Ca2IrCu3 (space group R-3m) by r²SCAN → states at Fermi level with spin-orbit coupling 0.34 per eV per atom, cohesive energy with spin-orbit coupling 3.97 eV/atom